{"compound": "rhombohedral potassium indium oxide KInO2", "space_group": "R-3m", "method": "DFT (r2SCAN)", "net magnetization [Bohr magnetons per atom]": 0.0}
{"compound": "trigonal yttrium scandium gallium nitride YScGaN3", "space_group": "P3m1", "method": "DFT (PBEsol)", "lowest optical-branch frequency at the BZ center (negative for an imaginary mode) [cm⁻¹]": 94.27, "average high-frequency dielectric constant": 9.759, "directionally averaged long-wavelength refractive index": 3.124}
{"compound": "trigonal ZnPb2S2Se", "space_group": "P3m1", "method": "DFT-LDA", "computed band gap Eg [eV]": 0.0}
{"compound": "rhombohedral hafnium niobium carbide HfNbC2", "space_group": "R-3m", "method": "DFT (PBEsol)", "(ρλ)_ab [10⁻¹⁶ Ω m²]": 10.94, "c-axis resistivity–mean free path product [10⁻¹⁶ Ω m²]": 9.893}
{"compound": "tetragonal Mn-Rh-Ir compound MnRhIr", "space_group": "I4mm", "method": "DFT (r2SCAN)", "formation energy per atom [eV atom⁻¹]": -0.3}
{"compound": "loellingite iron diarsenide", "system": "at 20 GPa", "method": "hybrid DFT (HSE06)", "computed band gap Eg [eV]": 1.3, "experimental value": "FeAs2 (Pnnm) at ambient pressure: band gap = 0.22 eV (298 K)"}
{"compound": "monoclinic Sn2SSe3", "space_group": "Cm", "system": "ultrathin sheet, 3-layer", "method": "r²SCAN+D3(BJ)", "cleavage energy [J/m2]": 0.3}
{"compound": "rhombohedral sodium azide", "system": "at 7.5 GPa", "method": "PBEsol+D3(BJ)", "effective mass of electrons [m_e]": 1.31}
{"compound": "orthorhombic lithium dititanate", "space_group": "Imma", "system": "non-spin-polarized", "method": "DFT (r2SCAN)", "ρ [g/cm³]": 3.09, "E_coh [eV atom⁻¹]": 5.89, "experimental value": "Li2Ti2O5 (cubic): density = 3.5 g/cm³"}
{"compound": "orthorhombic tantalum vanadium nitride TaVN2", "space_group": "Pmm2", "system": "-2% axial strain in the [100] direction", "method": "revPBE", "density of electronic states g(E) within roughly 0.2 eV on either side of the Fermi level [states/eV per atom]": 0.107, "energy relative to the unstrained structure [meV per atom]": 10.07, "uniaxial stress (+ tensile, − compressive) [GPa]": -16.13}
{"compound": "orthorhombic sodium manganate", "space_group": "Fddd", "method": "r²SCAN+U", "ρ [g/cm³]": 2.89, "formation energy with respect to competing phases [meV per atom]": 57}
{"compound": "La2MgO4", "space_group": "Cmce", "method": "DFT (r2SCAN)", "ε_inf": 4.46, "wavenumber of the lowest optical phonon at the Γ point [cm⁻¹]": 62, "highest Γ-point phonon frequency including LO–TO splitting [cm⁻¹]": 704, "lowest IR-active phonon frequency [cm⁻¹]": 100, "birefringence in the static limit": 2.29}
{"compound": "rhombohedral Be2BO3F", "space_group": "R32", "method": "r²SCAN+rVV10", "bulk elastic modulus [GPa]": 133}
{"compound": "rhombohedral barium lutetium bismuth oxide Ba2LuBiO6", "space_group": "R-3", "method": "hybrid DFT (HSE06)", "computed minimum direct band gap [eV]": 3.52}
{"compound": "hexagonal zirconium nickel phosphide Zr2NiP2", "space_group": "P63/mmc", "method": "DFT (r2SCAN)", "ρ [g/cm³]": 6.27, "formation energy with respect to competing phases [meV per atom]": -45, "E_coh [eV atom⁻¹]": 5.98, "total DOS at the Fermi energy [per eV per atom]": 0.15}
{"compound": "tetragonal WGeTi", "space_group": "I4mm", "method": "DFT (PBEsol)", "lowest optical-branch frequency at the BZ center (negative for an imaginary mode) [cm⁻¹]": 175.5, "300 K lattice-scattering resistivity in the basal plane [micro-ohm cm]": 51.25, "c-axis resistivity due to electron-phonon scattering at 300 K [micro-ohm cm]": 30.45, "e-ph coupling constant": 0.384, "electron mean free path at 300 K [nm]": 4.579}